DFT results

## tetragonal ScCr$_{2}$Si$_{2}$ in I4/mmm, lattice parameters set to SmCr$_{2}$Si$_{2}$ values
PBEsol+DMFT results
electronic heat capacity coefficient γ: 42.090 mJ/(mol K²)

## HfNb2MoC4 in C2/m, (010) surface, 4.7 Å film
PBEsol+DMFT results
electronic heat capacity coefficient γ: 18.624 mJ/(mol K²)

## Ag4Ni in C2/m
PBEsol+DMFT results
electronic heat capacity coefficient γ: 11.880 mJ/(mol K²)

## monoclinic VSCl in C2/m, ε = -2.4% along [010], all other strain components zero
PBEsol+DMFT results
electronic heat capacity coefficient γ: 10.746 mJ/(mol K²)